r2SCAN + SOC gives monoclinic As3Cd2Ge2P (#5) (remark: The undoped crystal's own electrons and holes change the coefficient by 10 μV/K or more up to 10¹⁸ per cm³ at 600 K and up to 10¹⁹ at 900 K, and the second set's often at heavier doping and lower temperature too. Those values hang on the gap, and on giving electrons and holes the same relaxation time. r2SCAN usually makes a gap too narrow. HSE06 gives these bands a gap of 0.83 eV) an intrinsic Seebeck coefficient along the direction of highest electrical conductivity at 300 K of -338 uV/K, an intrinsic Seebeck coefficient along the direction of highest electrical conductivity at 600 K of -242 uV/K, an intrinsic Seebeck coefficient along the direction of highest electrical conductivity at 900 K of -173 uV/K, a Seebeck coeff. (intrinsic, 2nd most conductive direction, 300 K) of -558 uV/K, a Seebeck coeff. (intrinsic, 2nd most conductive direction, 600 K) of -270 uV/K and a Seebeck coeff. (intrinsic, 2nd most conductive direction, 900 K) of -175 uV/K.